PET-OMat-S (machine-learned potential) run on RuCuAl4 (space group P4/nmm) finished: unit cell volume = 198.3 Å³, number of formula units Z = 2, volume per atom = 16.52 Å³
DFT-HSE06 run on Zr3GeO8 (space group I-42m) finished: volume of the conventional unit cell = 261.4 Å³, number of atoms in the cell = 24
rev-vdW-DF2 run on SnSiO4 (space group F-43m) finished: cell volume V = 544.6 Å³, number of formula units Z = 4
DFT-PBEsol run on titanium(II) telluride (TiTe) (space group P-6m2) finished: volume of the unit cell = 40.84 Å³, number of atoms in the cell = 2
SevenNet-0 (machine-learned potential) run on ordered Hf0.75Zr0.25O2 (space group P-4m2) finished: unit cell volume (12 atoms) = 136.6 Å³, volume per atom = 11.39 Å³
PET-OMat (a learned potential that was trained on PBE), at its own relaxed structure and not DFT's run on lutetium silicide Lu5Si3 (space group P63/mcm) finished: unit cell volume (16 atoms) = 361.4 Å³
DFT-r2SCAN run on tantalum nitride Ta4N (space group I41md) finished: cell volume = 312.2 Å³, number of atoms in the cell = 20
r²SCAN+U run on lanthanum ytterbium copper oxide La3YbCu2O8 (space group P4mm) finished: unit cell volume (14 atoms) = 192.1 Å³, volume per atom = 13.72 Å³